First-principles data

| compound | symmetry | functional | result |
|---|---|---|---|
| Al$_{2}$FeRh | P4/mmm, no. 123 | r2SCAN | shortest Fe–Al bond length 2.56 angstrom; shortest Rh–Al bond length 2.56 angstrom |
| Ag$_{4}$F$_{10}$Hf | I4/m, no. 87 | r2SCAN | shortest Hf–F bond length 2.12 angstrom; shortest Ag–F bond length 2.29 angstrom |
| ErMn$_{2}$ | P6$_{3}$/mmc, no. 194 | r2SCAN | shortest Mn–Mn distance 2.72 angstrom; shortest Er–Mn bond length 3.21 angstrom |
| CrNiPt$_{3}$ | Cmcm, no. 63 | r2SCAN | shortest Cr–Pt bond length 2.63 angstrom; shortest Ni–Pt bond length 2.63 angstrom |
| TaNi14Ga | P4/mmm | r2SCAN | shortest Ni–Ni distance 2.45 angstrom; shortest Ni–Ga bond length 2.51 angstrom; shortest Ta–Ni bond length 2.51 angstrom |
| CH6LiN5O5 | P21/c | r2SCAN+rVV10 | shortest O–H bond length 0.98 angstrom; shortest O–N bond length 1.22 angstrom; shortest C–N bond length 1.32 angstrom; shortest N–N distance 1.32 angstrom; shortest Li–O bond length 1.91 angstrom |
| Ga$_{3}$InSn$_{2}$ | Cmcm, no. 63 | r2SCAN | shortest Ga–Ga distance 2.86 angstrom; shortest Ga–Sn bond length 2.90 angstrom; shortest In–Ga bond length 2.91 angstrom |
| AcFO$_{4}$S | C2/m, no. 12 | r2SCAN | shortest S–O bond length 1.46 angstrom; shortest Ac–F bond length 2.39 angstrom |
| AgCsK$_{4}$P$_{2}$ | P6$_{3}$/mmc, no. 194 | r2SCAN+rVV10 | shortest Ag–P bond length 2.43 angstrom; shortest K–P bond length 3.18 angstrom; shortest Cs–Ag bond length 3.32 angstrom |
| CuAu5Zn8 | I-4 | r2SCAN | shortest Cu–Zn bond length 2.48 angstrom; shortest Au–Zn bond length 2.58 angstrom |
| Sr2RuPt3Ge4 | P-4m2 | r2SCAN | shortest Pt–Ge bond length 2.51 angstrom; shortest Ru–Ge bond length 2.51 angstrom; shortest Sr–Pt bond length 3.29 angstrom |
| BiCdBr | Cm | r2SCAN+rVV10 | shortest Cd–Br bond length 2.71 angstrom; shortest Bi–Cd bond length 2.80 angstrom |